## Al$_2$Cl$_2$IBr$_3$ in P1
HSE06+D3(BJ) results
volume of the unit cell: 211.4 Å³
number of atoms in the cell: 8
volume per atom: 26.42 Å³

## W$_2$MoSi$_6$ in C222
PET-OMat-S (machine-learned potential) results
conventional cell volume (18 atoms): 244.5 Å³